Simulation summary

HfZr2C2 (space group C2/m, monoclinic) by r2SCAN with the coupling to phonons => r2SCAN Sommerfeld coefficient 5.61 mJ/(mol K²)
Co2Be9B (space group R3m, rhombohedral) by r2SCAN with the coupling to phonons => r2SCAN Sommerfeld coefficient 6.50 mJ/(mol K²)
inverse perovskite La3SnN by r2SCAN with the coupling to phonons => r2SCAN Sommerfeld coefficient 11.88 mJ/(mol K²)
Ni3H2Se (space group P4/nmm, tetragonal) by r2SCAN with the coupling to phonons => r2SCAN Sommerfeld coefficient 14.17 mJ/(mol K²)
Ho3Tl4 (space group R-3, rhombohedral) by r2SCAN with the coupling to phonons => r2SCAN Sommerfeld coefficient 19.57 mJ/(mol K²)
La3OsSi2 (space group Pnma, orthorhombic) by r2SCAN with the coupling to phonons => r2SCAN Sommerfeld coefficient 31.37 mJ/(mol K²)
Zr5O2N (space group C2/c) by r2SCAN with the coupling to phonons => r2SCAN Sommerfeld coefficient 11.78 mJ/(mol K²)
Rh3Zn4 (space group R-3) by r2SCAN with the coupling to phonons => r2SCAN Sommerfeld coefficient 7.82 mJ/(mol K²)
IrAl3 (space group P6_3/mmc, hexagonal) by r2SCAN with the coupling to phonons => r2SCAN Sommerfeld coefficient 3.48 mJ/(mol K²)
HfTi5C5 (space group C2/m) by r2SCAN with the coupling to phonons => r2SCAN Sommerfeld coefficient 11.40 mJ/(mol K²)
SrCu3As2 (space group C2/m) by r2SCAN with the coupling to phonons => r2SCAN Sommerfeld coefficient 5.52 mJ/(mol K²)